First-principles data

[r²SCAN] C3 Hf1 Zr2 (P-3m1): E_above_hull = 3 meV atom⁻¹, E_coh per atom = 7.79 eV per atom, total DOS at the Fermi energy = 0.13 per eV per atom, unenhanced Sommerfeld coefficient γ = 1.80 mJ/(mol K²), density ρ = 8.53 g cm⁻³, formation energy with SOC = -1.028 eV per atom
[r²SCAN] Ba1 Co1 O1 S1 (Cmcm): S_vib at 50 K = 12.4 J/(mol K), S_vib at 100 K = 40.0 J/(mol K), S_vib at 200 K = 88.0 J/(mol K), S_vib at 298 K = 122.4 J/(mol K), S_vib at 600 K = 188.4 J/(mol K), S_vib at 1000 K = 238.4 J/(mol K)
[r²SCAN] Ni2In alloyed with Cu at 3 of 16 Ni positions (remark: it fails the test of stability): (V_compound − V_elements)/V_elements = -14.18 %, heat of formation = -0.0645 eV/atom, energy with respect to the most stable combination of other phases = 0.0838 eV/atom
[r²SCAN] Fe3 Ir12 Ru1 (P4/mmm): E_above_hull = 13 meV atom⁻¹, E_coh per atom = 6.69 eV per atom, total DOS at the Fermi energy = 0.80 per eV per atom, unenhanced Sommerfeld coefficient γ = 30.2 mJ/(mol K²), density ρ = 19.29 g cm⁻³, formation energy with SOC = -0.089 eV per atom
[r²SCAN] Li1 O8 (R-3m): S_vib at 50 K = 26.1 J/(mol K), S_vib at 100 K = 84.6 J/(mol K), S_vib at 200 K = 184.5 J/(mol K), S_vib at 298 K = 253.8 J/(mol K), S_vib at 600 K = 387.0 J/(mol K), S_vib at 1000 K = 493.2 J/(mol K)
[r²SCAN] Ba7 Ca1 Sr4 (C2/m): E_above_hull = 11 meV atom⁻¹, E_coh per atom = 1.97 eV per atom, total DOS at the Fermi energy = 0.88 per eV per atom, unenhanced Sommerfeld coefficient γ = 25.0 mJ/(mol K²), density ρ = 3.08 g cm⁻³
[PBEsol+DMFT] Al1 C2 In1 V4 (P-6m2), P = 6 GPa: linear specific heat coefficient γ = 13.408 mJ/(mol K²)
[GGA-PBEsol] A15 Nb3Au: mean linear thermal expansivity at 300 K = 7.534 10⁻⁶/K, average Grüneisen parameter at 300 K = 1.909, C_p at 300 K = 100.56 J/(mol K), third-law entropy at 298.15 K = 149.84 J/(mol K)